Calculated properties

According to r2SCAN meta-GGA, ScInN₂ in Pna2₁, No. 33 has a net moment of 0.00 μB per formula unit.

According to r²SCAN+SOC, CrPd₃ in I4/mmm, No. 139 (remark: other calculations of this phase find no net moment) has a net moment of 3.39 μB per formula unit.

At the DFT (PBEsol) level, CaCu5-type lanthanum pentanickel in P6/mmm, No. 191 shows a net moment of 1.29 μB per formula unit.

At the r2SCAN meta-GGA level, MgSi in P21/m shows a net moment of 0.00 μB per formula unit.

According to vdW-DF2, Sc₅Co₄Ga in P4/mmm, No. 123 (remark: other calculations of this phase find no net moment) has a net moment of 1.29 μB per formula unit.

According to HSE06 hybrid DFT, Gd₃GaO in P4̄m2, No. 115 has a net moment of 0.00 μB per formula unit.

At the r2SCAN meta-GGA level, B2O3 in P63/m shows a net moment of 0.00 μB per formula unit.

According to r2SCAN meta-GGA, MnIrS₃ in R3̄, No. 148 has a net moment of 4.0 μB per formula unit.

At the r²SCANh level, Cd₁₂Zn₄TeS₁₅ in R3m, No. 160 shows a net moment of 0.00 μB per formula unit.

At the r2SCAN meta-GGA level, BiGaSb₂O₈ in C2/c, No. 15 shows a net moment of 0.00 μB per formula unit.

At the DFT (PBEsol) level, CdI2-type palladium ditelluride shows a net moment of 0.00 μB per formula unit.

At the r2SCAN meta-GGA level, W₂ReB₁₂ in Cmcm, No. 63 shows a net moment of 0.00 μB per formula unit.